Simulation summary

HSE06 hybrid DFT gives rhombohedral Mg2Sc3MnS8 [R-3m] (pressure: 3 GPa) a net moment of 0.29 μB/atom.